Computed values

Ru3ThB2 (P6/mmm)
functional: r2SCAN+SOC
conventional cell volume (Z = 1): 80.98 Å³